Computed values

| Crystal | Space group | Case | Method | Remark | Result |
|---|---|---|---|---|---|
| TbHI2 | R3m | - | r2SCAN+rVV10 | - | shortest Tb–H distance 2.30 angstrom; shortest Tb–I distance 3.12 angstrom |
| potassium ozonide | I4/mcm | - | DFT (r2SCAN) | - | G 10.9 GPa; modulus of elasticity 28.1 GPa; Poisson's coefficient ν 0.29; ρ_calc 2.21 g/cc; bulk modulus 22.2 GPa; universal anisotropy index A^U 0.25 |
| CdBeSSe | Pmn21 | - | RS-DDH | - | calculated energy gap 3.2 eV |
| Fm-3m Ag(111) on P3121 GeO2(10-11) | - | - | r2SCAN+rVV10 with HSE06 band edges | this method failed a lab check: a barrier's change between two metals on one substrate | Φ_Bn 1.77 eV; Φ_Bp 3.66 eV |
| ZnAs | Pbca | on the r2SCAN structure | QSGW | - | calculated direct band gap 1.47 eV |
| TaCoGe | P4/nmm | on the lattice of ZrCoGe | DFT (r2SCAN) | - | average nearest-neighbor distance 2.564 angstrom; mean Ta-site bond distance (CN = 9) 2.777 angstrom |
| TiAl3-type Ga3Hf | - | - | PBEsol with spin–orbit coupling | - | phonon energy at 50% accumulation of the 77 K electrical resistivity 13 meV |
| AgBaF6 | P-1 | - | DFT (r2SCAN) | - | splitting between the top valence band and the next same-spin band 0.81 eV |
| RhSc3S6 | R-3 | - | hybrid DFT (HSE06) | - | calculated energy gap 1.4 eV |
| Al2Ba3P4 | Pnma | - | r2SCAN with spin–orbit coupling | - | a-axis electrical conductivity per relaxation time σ/τ of the undoped material at 900 K 0.00076 ×10¹⁸ per Ω m s; undoped electrical conductivity over relaxation time along the b axis at 900 K 0.00020 ×10¹⁸ per Ω m s; intrinsic c-axis conductivity normalised by the relaxation time τ at 900 K 0.00021 ×10¹⁸ per Ω m s |
| Pd3Se | Cmcm | (110) face, 13.6 Å film | DFT (r2SCAN) | - | E_surf 1.1 J/m^2 |
| CeV3B4O12 | R32 | - | r2SCAN+U | - | ab-plane effective electron mass 46 m_0; conduction-band effective mass along c 25 m_0 |
| Bi2Sr2O5 | Pnma | at 300 K | DFT (r2SCAN) | - | median mean free path of heat carriers 45 nm; median group velocity of heat-carrying phonons 1.8 km s⁻¹; median phonon lifetime (heat-carrying modes) 23 ps |
| TaPdBa4O8 | Cmmm | - | DFT (r2SCAN) | - | size of the spin moment per palladium atom with spin-orbit interaction included 0.58 μ_B |
| Ga4SrS7 | Pmn21 | - | DFT (r2SCAN) | - | elastic tensor component C11 49.4 GPa; elastic tensor component C12 14.6 GPa; elastic tensor component C13 7.4 GPa; elastic tensor component C22 63.4 GPa; elastic tensor component C23 2.2 GPa; elastic tensor component C33 45.9 GPa |
| AgGa0.1Al0.9O2 | R-3m | chemically disordered alloy | hybrid DFT (HSE06) | - | calculated energy gap 2.7 eV |
| BaLa2O4 | Pnma | interstitial O, in the growth that favours it most | r2SCAN with HSE06 band edges | further charges may be stable | formation energy (E_F = E_g/2) 0.71 eV |
| CaAlGe2 | P-3m1 | - | DFT (r2SCAN) | - | absorption cross section per unit volume of a small sphere in water from 400 to 700 nm 6.0 μm²/μm³; absorption cross section per unit volume of a small sphere in water from 700 to 1350 nm 1.5 μm²/μm³ |
| SnCuP2 | I-42d | - | DFT (r2SCAN) | - | interband part of Im ε(ω) at a photon energy of 3 eV 7.9; interband part of Im ε(ω) at a photon energy of 5 eV 12 |
| Au3W | Pmmn | -0.75% uniaxial strain along [010] | DFT (r2SCAN) | - | cell parameter a 4.670 angstrom; b-axis lattice constant 5.961 angstrom; cell length c 4.845 angstrom; ρ_calc 19.08 g/cc; average nearest-neighbor distance 2.770 angstrom; shortest bond length from W to its first coordination sphere 2.795 angstrom |
| amorphous Hf58Zr34Ti8 oxide | - | - | r2SCAN+rVV10 | a learned potential made the glass | volumetric mass density 7.551 g/cc; modulus of elasticity 136.486 GPa; mean coordination of the cations 6.280; avg. bond length 2.095 angstrom; energy of formation ΔE_f -3.664 eV atom⁻¹ |
| C4H18Cl6Hg3N2O2S2 | P-1 | holes | HSE06 with spin–orbit coupling | The holes are so heavy that they may hop rather than move in bands, which the calculation assumes | Seebeck coefficient (1e+18 cm⁻³ doping, 300 K) 711 μV/K; Seebeck coefficient (1e+19 cm⁻³ doping, 300 K) 513 μV/K; Seebeck coefficient (1e+20 cm⁻³ doping, 300 K) 314 μV/K; Seebeck coefficient (1e+21 cm⁻³ doping, 300 K) 111 μV/K |
| Sn6AgCu2 | C2/m | - | DFT (PBEsol) | - | density of electronic states g(E) within roughly 0.2 eV on either side of the Fermi level 0.385 states/eV per atom |
| gadolinium ditelluride | P4/nmm | - | r2SCAN+rVV10 | - | Fermi-level density of states 0.20 per eV per atom |
| ZnLaPO | R-3m | -1.5% uniaxial strain along [11-20] | DFT (r2SCAN) | - | lowest optical phonon frequency at Γ (imaginary shown as negative) 73.31 1/cm |
| monoclinic Ta2Se3(10-1)/face-centered cubic Au(110) interface | - | - | r2SCAN+rVV10 | - | W_sep 1.03 J/m^2; shortest distance across the interface 2.55 angstrom; ΔΦ (Ta2Se3 relative to Au) -0.49 eV |
| UAsSe | P4/nmm | - | DFT (r2SCAN) | - | 6d-projected local density of states at the Fermi level per eV per uranium atom 0.11; 5f-projected local density of states at the Fermi level per eV per uranium atom 1.23; 4s-projected local density of states at the Fermi level per eV per arsenic atom 0.025; 4p-projected local density of states at the Fermi level per eV per arsenic atom 0.21; 4p-projected local density of states at the Fermi level per eV per selenium atom 0.050 |
| InAu6 | P4/mmm | - | DFT (r2SCAN) | - | 5d-projected local density of states at the Fermi level per eV per gold atom 0.084; 5s-projected local density of states at the Fermi level per eV per indium atom 0.18; 5p-projected local density of states at the Fermi level per eV per indium atom 0.35 |
| NiScAlS4 | P21/m | - | r2SCAN+rVV10 | - | maximum local magnetic moment 1.34 μ_B; saturation magnetization 0.00 T; ferromagnetic stabilization energy relative to the lowest competing magnetic order -70 meV per magnetic atom |
| Al3Ca2 | Fdd2 | - | linear response in r2SCAN | - | total EPC strength 0.40 |
| Sc2MnGe2 | C2/m | - | DFT (r2SCAN) | metallic, and in good metals electrons carry most of the heat | bulk-to-shear modulus ratio 1.44; longitudinal sound velocity 5.85 km s⁻¹; transverse elastic wave velocity v_t 3.51 km s⁻¹; average acoustic velocity 3.88 km s⁻¹; Debye temperature (Θ_D) 440 K; amorphous limit of the lattice thermal conductivity 1.0 W m⁻¹ K⁻¹ |
| La3TlN | Pm-3m | - | r2SCAN+rVV10 | - | formation enthalpy -1.0 eV atom⁻¹ |